Calculated properties

With HSE06 hybrid DFT, we obtain for a neutral Ca vacancy in CaCuO2 (Cmmm) (32-atom cell, from the pure elements) (remark: doubtful: it includes the strain energy of another functional's geometry) a formation enthalpy of 8.00 eV. Calculations on N_S in Cu2CdSiSeS3 (Cm) (2a site, fractional coordinates 0.89, 0, 0.74, growth limit where the defect forms most readily) with r²SCAN with HSE06 band edges (remark: further charges may be stable) yield an E_form (E_F at midgap) of 2.60 eV. Calculations on Ba3Pd4Ge4 (Immm) with r2SCAN meta-GGA yield a spectral reflectance R(λ) at 450 nm of 31 %, a spectral reflectance R(λ) at 550 nm of 52 %, a spectral reflectance R(λ) at 633 nm of 57 % and a spectral reflectance R(λ) at 650 nm of 57 %. With r2SCAN meta-GGA, we obtain for Fe3IrPt4 (Pmma) a resistivity–mean free path product along the worst axis of 20.2 ×10⁻¹⁶ Ω m² and a charge-current spin polarization P_j of 29 %.